{"formula": "orthorhombic InS", "sg": "Pnnm", "xc": "LDA", "unit cell volume (Z = 4) [Å³]": 177.4, "volume per atom [Å³]": 22.18}